Simulation summary

Crystal; Symmetry; Case; Functional; Remark; E_surf [J/m2]
B12Ru3V5; P-6m2; (10-14) surface; DFT (r2SCAN); -; 2.61
InY3; P63/mmc; (10-12) surface; DFT (r2SCAN); -; 1.10
Cs2Se4Zn3; Ibam; (123) surface; r2SCAN+rVV10; -; 0.38
O4SiZn2; Imma; (121) surface; DFT (r2SCAN); -; 0.96
As2Zr; I4/mcm; (312) surface; DFT (r2SCAN); -; 1.20
Au3Ge2; P-1; (110) surface, 8.9 Å film; hybrid DFT (HSE06); doubtful: it includes the strain energy of another functional's geometry; 0.56
CrRh2Te4; C2/m; (20-1) surface; DFT (r2SCAN); -; 0.34
As2GaIn; Amm2; (010) surface, 8.2 Å thick layer; PET-MAD-S 1.6 (machine-learned potential); -; 0.38